Crystal  Symmetry  Method  Unit cell volume (40 atoms) [Å³]
BaCa2O12SrTi4  I4/mmm, no. 139  r2SCAN  475.4